Simulation summary

| Compound | Space group | Case | Method | Remark | Result |
|---|---|---|---|---|---|
| monoclinic PtCuTeO$_{6}$ | C2/c | - | DFT-r2SCAN | - | incompressibility 128 GPa |
| monoclinic Ir$_{4}$AgS$_{8}$ | C2/m | - | DFT-r2SCAN | - | Ag 4d orbital occupancy per atom 9.8; E$_{F}$-referenced center of mass of the occupied Ag 4d partial DOS -3.45 eV; Ir 5d orbital occupancy per atom 7.5; E$_{F}$-referenced center of mass of the occupied Ir 5d partial DOS -3.19 eV; S 3p orbital occupancy per atom 4.4; E$_{F}$-referenced center of mass of the occupied S 3p partial DOS -4.36 eV |
| hexagonal SnZn$_{2}$Ba$_{2}$Ge | P$\bar{6}$m2 | - | DFT-r2SCAN | metallic, and in good metals electrons carry most of the heat | B/G 1.45; longitudinal elastic wave velocity (v$_{l}$) 3.81 km/s; transverse sound velocity 2.28 km/s; average sound speed v$_{avg}$ 2.53 km/s; Debye temperature 243 K; amorphous limit of the lattice thermal conductivity 0.49 W/(m·K) |
| monoclinic Mo$_{8}$WTa$_{2}$ | C2/m | (100) slab, 15.5 Å film | DFT-HSE06 | doubtful: it includes the strain energy of another functional's geometry | γ$_{surf}$ 3.61 J/m2 |
| orthorhombic AlScN$_{2}$ | Pmc2$_{1}$ | H$_\text{i}$, in the growth that favours it most | r²SCAN with HSE06 band edges | - | defect formation energy ΔH$_{D}$,q (q = +1, E$_{F}$ = E$_{V}$) -0.65 eV; defect formation energy ΔH$_{D}$,q (q = -1, E$_{F}$ = E$_{V}$) 4.16 eV |
| LiNbO2 | R3m | temperature: 300 | Boltzmann equation in PET-MAD, on a structure that the potential relaxed and DFT didn't | - | average lattice thermal conductivity at 300 K from the Boltzmann transport equation with a machine-learned potential 15.26 W/(m·K); MLIP-BTE lattice thermal conductivity κ$_{L}$ in the best-conducting direction at 300 K 20.29 W/(m·K); κ$_{L}$ along the lowest-κ direction at 300 K (MLIP, BTE) 5.20 W/(m·K); lattice thermal conductivity anisotropy ratio κ$_{max}$/κ$_{min}$ at 300 K (BTE, machine-learned potential) 3.90; isotropic average of κ$_{l}$ at 300 K in the absence of isotopic disorder (MLFF-based Boltzmann transport calculation) 15.35 W/(m·K); average phonon linewidth as a percentage of frequency at 300 K from a BTE calculation with a machine learning potential (MLP) 2.84 % |
| rhombohedral Cr$_{3}$GaZn$_{2}$Se$_{8}$ | R$\bar{3}$m | - | DFT-r2SCAN | - | energy above hull (E$_{hull}$) 34 meV per atom; crystal binding energy relative to isolated atoms 3.41 eV/atom; mass per unit volume 5.55 g/cm^3 |
| Ta2W3Co4 | P-3m1 | on the lattice of Ta2W3Mo4 | DFT-HSE06 | - | calculated bandgap 0.00 eV |
| MoFe4Pt | F-43m | - | DFT-r2SCAN | - | spontaneous magnetization 1.29 T; Fermi-level spin polarization -25 % |
| monoclinic Pd$_{2}$Mg$_{3}$La | C2/m | - | DFT-r2SCAN | - | unscreened plasma frequency 3.80 eV; Fermi velocity v$_{F}$ (rms) 5.09 ×10⁵ m/s; λ × ρ$_{0}$ 18.3 ×10⁻¹⁶ Ω m²; lowest free-carrier plasma energy 3.27 eV; maximum Drude plasma frequency 4.42 eV; electrical resistivity times electron mean free path (ρ·λ) for transport along the best axis 13.7 ×10⁻¹⁶ Ω m² |
| double perovskite MoZnBa$_{2}$O$_{6}$ | - | H$_\text{i}$ | DFT-HSE06 | further charges may be stable | E(1+/0) - E$_{VBM}$ 3.21 eV; E$_{CBM}$ - E(1+/0) 0.41 eV |
| monoclinic Ga$_{2}$NiCl$_{8}$ | C2/c | - | DFT-HSE06 | - | calculated smallest direct band-gap energy E$_{g}$,dir 4.44 eV |
| monoclinic C$_{3}$H$_{5}$NO | P2$_{1}$/c | - | r²SCAN+rVV10 | - | V$_{zz}$(O) -13.0 ×10²¹ V/m²; asymmetry parameter η of the O EFG tensor 0.65; O quadrupolar coupling magnitude 8.07 MHz; highest-frequency O NQR line 2.26 MHz; V$_{zz}$(N) -5.33 ×10²¹ V/m²; asymmetry parameter η of the N EFG tensor 0.39 |
| KPrTiO4 | P4/nmm | - | DFT-r2SCAN | - | V$_{zz}$(K) 1.63 ×10²¹ V/m²; asymmetry parameter η of the K EFG tensor 0.00; K quadrupolar coupling magnitude 2.38 MHz; highest-frequency K NQR line 1.19 MHz |
| triclinic Li$_{2}$C$_{6}$H$_{4}$O$_{8}$S$_{2}$·2H$_{2}$O | P$\bar{1}$ | - | r²SCAN+rVV10 | - | average phonon frequency of the Li atoms 360 cm-1; average phonon frequency of the H atoms 1683 cm-1; average phonon frequency of the C atoms 885 cm-1; average phonon frequency of the O atoms 489 cm-1; average phonon frequency of the S atoms 659 cm-1 |
| orthorhombic Al$_{2}$CO | Pna2$_{1}$ | - | DFT-r2SCAN | - | n-type DOS effective mass 0.29 m0; N$_{C}$ (300 K) 4e+18 cm⁻³; ΔE to next CB 1.32 eV; hole effective mass m$_{p}$* 1.3 m0; hole DOS mass m$_{dh}$ 2.4 m0; VB effective density of states at 300 K 9.6e+19 cm⁻³ |
| Ti6Fe7Zn5 | R-3m | - | DFT-r2SCAN | - | calculated bandgap 0.00 eV |
| monoclinic C$_{9}$H$_{10}$AgNO$_{3}$ | P2$_{1}$ | (001) slab, outermost layer 2 H, subsurface O, from the bulk band edges | r²SCAN+rVV10 | - | surface electron affinity χ 1.82 eV |
| monoclinic CeLiP$_{4}$O$_{12}$ | C2/c | (001) slab, outermost layer O (out of PO$_{2}$), subsurface O, PO (out of PO$_{2}$) and PO, from the bulk band edges | r²SCAN+U | - | E$_{vac}$ − E$_{VBM}$ 6.89 eV |
| triclinic ZrHf$_{7}$O$_{16}$ | P$\bar{1}$ | - | DFT-r2SCAN | - | stiffness coefficient c$_{24}$ 24.2 GPa; stiffness coefficient c$_{25}$ -0.9 GPa; stiffness coefficient c$_{26}$ 22.6 GPa; stiffness coefficient c$_{34}$ 2.5 GPa; stiffness coefficient c$_{35}$ -4.9 GPa; stiffness coefficient c$_{36}$ 34.8 GPa |
| trigonal BaSb$_{2}$O$_{6}$(10$\bar{1}$2) on top of cubic Si(100) | - | - | r²SCAN+rVV10 | - | work of separation W$_{sep}$ 2.29 J/m2; minimum interfacial distance 1.65 Å; dipole-induced potential shift at the interface -0.213 eV |
| Sr2RuRhGe2 | P-4m2 | - | DFT-r2SCAN | - | Ru 4d orbital occupancy per atom 7.6; E$_{F}$-referenced center of mass of the occupied Ru 4d partial DOS -2.33 eV; Rh 4d orbital occupancy per atom 8.5; E$_{F}$-referenced center of mass of the occupied Rh 4d partial DOS -2.86 eV; Ge 4s orbital occupancy per atom 1.5; E$_{F}$-referenced center of mass of the occupied Ge 4s partial DOS -9.10 eV |
| monoclinic La$_{2}$N$_{2}$S | C2/c | - | DFT-r2SCAN | - | optical dielectric constant 8.39; vibrational part of the static dielectric constant 17.9; refractive index 2.90; linear birefringence 0.208; sub-bandgap reflectance 0.237; electronic polarizability volume 16.3 Å³ per formula unit |
| orthorhombic MoO$_{3}$ | Pna2$_{1}$ | - | DFT-r2SCAN | signs depend on the cell's orientation | NLO coefficient d33 -11.4 pm/V; NLO coefficient d32 2.07 pm/V; NLO coefficient d31 0.61 pm/V |